Simulation summary

| Crystal | Space group | Functional | Result |
|---|---|---|---|
| Sc2Ru5Si3 | Cmc21 | DFT-r2SCAN | hull distance 84 meV per atom; atomisation energy per atom 6.06 eV atom⁻¹; electronic density of states at the Fermi level N(E_F) 0.63 per eV per atom; bare electronic specific heat coefficient γ 14.7 mJ/(mol K²); ρ 7.72 g/cm^3 |
| Pd₃Cu₅Au₃ | No. 8 | DFT-r2SCAN | hull distance 38 meV per atom; atomisation energy per atom 3.92 eV atom⁻¹; electronic density of states at the Fermi level N(E_F) 0.28 per eV per atom; bare electronic specific heat coefficient γ 7.3 mJ/(mol K²); ρ 13.09 g/cm^3; formation energy with SOC -0.109 eV atom⁻¹ |